DFT results

Measurements on Pm2O3 (C2/m) find a density of 7.354 g/cm³ (monoclinic). We ran DFT-r2SCAN on monoclinic Pm2O3 and found that its density is 7.34 g/cm³ and its energy above competing phases is 11 meV/atom.